Computed values

r2SCAN+rVV10 gives Ag3Cr(NH3)6(CN)6·2H2O (P-1, no. 2) an rms vibrational amplitude of silver along a single axis at T = 298 K of 0.208 Å, an rms vibrational amplitude of chromium along a single axis at T = 298 K of 0.135 Å, an rms vibrational amplitude of carbon along a single axis at T = 298 K of 0.184 Å, an rms vibrational amplitude of oxygen along a single axis at T = 298 K of 0.194 Å, an rms vibrational amplitude of nitrogen along a single axis at T = 298 K of 0.186 Å and an rms vibrational amplitude of hydrogen along a single axis at T = 298 K of 0.250 Å.
HSE06 gives NaBeP (P-6m2, no. 187) a calculated smallest valence-to-conduction band gap at the same k-point of 2.271 eV.